Task: estimate the r2SCAN + SOC result for triclinic C26H40FeN2O2 [P-1].
Answer: band gap Eg including spin-orbit coupling (r2SCAN) 3.14 eV

Task: estimate the r2SCAN + SOC result for monoclinic Y2BiH3 [C2/m].
Answer: band gap Eg including spin-orbit coupling (r2SCAN) 0.00 eV

Task: estimate the r2SCAN + SOC result for monoclinic As2Te2O9 [Cc].
Answer: band gap Eg including spin-orbit coupling (r2SCAN) 3.50 eV

Q: What does r2SCAN + SOC give for tetragonal Cs2GeI2Br4 [I4/mmm]?
A: The band gap Eg including spin-orbit coupling (r2SCAN) is 0.19 eV.